Simulation summary

tetragonal RhZr2H2 (space group I4/mmm, No. 139) / r²SCAN / cell volume 126.0 Å³ / number of atoms in the cell 10